compound, symmetry, case, method, onset of empty surface states below the bulk CB edge [eV], mean tensile surface stress (τ11 + τ22)/2 [N/m]
(01-12) rhombohedral K2Sn2O3 surface, R-3m, "outermost layer half a layer of K2O, subsurface Sn2O2", DFT (r2SCAN), 0.87, 0.3
Cu3V2O8, P21/c, "(010) surface, ending in O (out of CuO) over Cu (out of CuO), O, V, CuO4, V, O and CuO", DFT (r2SCAN), 0.56, 1.1